First-principles data

rhombohedral Y₃HfCo₈ in #160
functional: r²SCAN
Fermi-level density of states g(E_F) in the presence of SOC: 0.70 per eV per atom
cohesive energy per atom with spin-orbit coupling (SOC): 4.72 eV atom⁻¹

hexagonal Zr₆GeSb₂ in #189
functional: r²SCAN
Fermi-level density of states g(E_F) in the presence of SOC: 0.30 per eV per atom

monoclinic Ce₆Am₄O₁₉ in #8
functional: r²SCAN
Fermi-level density of states g(E_F) in the presence of SOC: 0.34 per eV per atom

orthorhombic uranium rhodium germanium in #62
functional: r²SCAN
Fermi-level density of states g(E_F) in the presence of SOC: 0.81 per eV per atom

tetragonal ScTaPt₆ in #123
functional: r²SCAN
Fermi-level density of states g(E_F) in the presence of SOC: 0.09 per eV per atom
cohesive energy per atom with spin-orbit coupling (SOC): 6.23 eV atom⁻¹

Ba3LaTe4 in Cmmm
functional: r2SCAN+rVV10
Fermi-level density of states g(E_F) in the presence of SOC: 0.32 per eV per atom

orthorhombic CaBiO₃ in #62
functional: r²SCAN
Fermi-level density of states g(E_F) in the presence of SOC: 0.18 per eV per atom

monoclinic LaPt₂In₂ in #11
functional: r²SCAN
Fermi-level density of states g(E_F) in the presence of SOC: 0.39 per eV per atom